DFT results

cubic Fe$_{4}$GaSb$_{12}$ in Im-3 | r²SCAN | bulk modulus 74 GPa
Nb2V4W5 in P-1 | r²SCAN | DOS at the Fermi level (SOC included) 0.89 per eV per atom | cohesive energy including spin-orbit coupling 6.32 eV atom⁻¹
monoclinic LiVPO$_{5}$ in C2/m | revTPSS (remark: doubtful: it includes the strain energy of another functional's geometry) | total energy with respect to the Pnma structure 67.01 meV atom⁻¹
orthorhombic KFeO$_{2}$ in Pbca | HSE | theoretical min. direct gap 4.73 eV
monoclinic Ba$_{2}$VO(PO$_{4}$)$_{2}$ in C2/c | r2SCAN+U | EFG V$_{zz}$ (Ba) 7.26 ×10²¹ V/m² | asymmetry parameter η of the Ba EFG tensor 0.58 | Ba quadrupolar coupling constant C$_{Q}$ (absolute value) 41.5 MHz | highest ν$_{NQR}$(Ba) 21.9 MHz | EFG V$_{zz}$ (V) 7.42 ×10²¹ V/m² | asymmetry parameter η of the V EFG tensor 0.32
BiNbO4 in Pnna | r²SCAN | electron polaron level below the CBM 0.90 eV | electron self-trapping energy 0.25 eV | self-trapping energy E$_{ST}$ of an electron polaron on a metal or metalloid atom 0.25 eV
trigonal BaCa$_{2}$Sb$_{2}$ in P-3m1 | ωB97X | theoretical minimum direct band gap 6.276 eV
tetragonal SrZnF$_{4}$ in I4$_{1}$/a | r²SCAN | conduction-band Fröhlich electron–phonon coupling constant 5.34 | polaron binding energy E$_{pol}$ (electron) 210 meV | polaron effective mass m*$_{p}$ (electron) 2.6 m_e | hole Fröhlich coupling constant 17.0 | mean LO phonon frequency ω$_{LO}$ 36 meV
monoclinic Co$_{4}$Ni$_{2}$Ir$_{3}$ in C2/m | r²SCAN | ρλ product along the least favorable axis 11.1 ×10⁻¹⁶ Ω m² | charge-current spin polarization P$_{j}$ 6 %
trigonal Hf$_{2}$(CN$_{2}$)N$_{2}$ in P-3m1 | r²SCAN | shear modulus G 32.1 GPa | elastic modulus 90.8 GPa | Poisson's ratio ν 0.42 | mass per unit volume 8.21 g/cm³ | bulk modulus of elasticity 178 GPa | universal elastic anisotropy index 3.6
rhombohedral BiNi$_{2}$InO$_{6}$ in R3, at a temperature of 600 K | r2SCAN+U | phonon thermal conductivity 5.2 W/m·K | isotope-pure lattice thermal conductivity (LTC) 5.2 W/m·K | phonon thermal conductivity κ$_{ph}$ in grains of size 100 nm 3.4 W/m·K | thermal diffusivity α (lattice only) 1.6 mm²/s | constant-volume volumetric heat capacity ρc_v 3.36 MJ/(m³ K) | heat-capacity-weighted phonon–phonon linewidth in per cent of frequency 3.3
spinel ZnCr$_{2}$O$_{4}$ | r²SCAN | spin magnetic moment of Cr 2.40 Bohr magnetons
tetragonal CdBeTe$_{2}$ in P-4m2, carriers: holes | PBEsol, with HSE06's band energies | full-matrix-element hole mobility along the axis where it is largest 330 cm2/V·s | hole mobility perpendicular to the c axis in a tetragonal, trigonal or hexagonal crystal 330 cm2/V·s | hole mobility parallel to the c axis of a uniaxial crystal 210 cm2/V·s | hole weighted mobility μ$_{w}$ (mobility × DOS mass^(3/2)) 45 cm2/V·s | hole transport relaxation time τ$_{h}$ 53 fs | abs(S) at n$_{h}$ = 10¹⁸ cm⁻³ (same model) 310 μV K⁻¹
tetragonal Zr$_{3}$ScV$_{4}$Ge$_{4}$ in I4mm | GGA-PBEsol | cell volume per atom 16.4 Å^3/atom
hexagonal Zr$_{5}$PdBi$_{3}$ in P6$_{3}$/mcm | r²SCAN (remark: metallic, and in good metals electrons carry most of the heat) | K/μ 2.13 | longitudinal elastic wave velocity (v$_{l}$) 4.30 km/s | transverse acoustic velocity 2.31 km/s | Debye-averaged speed of sound 2.58 km/s | Debye temperature θ$_{D}$ 273 K | glass limit of κ$_{lat}$ 0.63 W/m·K
SrMg3TiN4 in I41/a, Ti on Mg's site, site 16f at 0.02 0.41 0.06, in the growth that favours it most | r2SCAN with HSE06 band edges (remark: further charges may be stable) | E$_{form}$ at the VBM (q = +2) -3.87 eV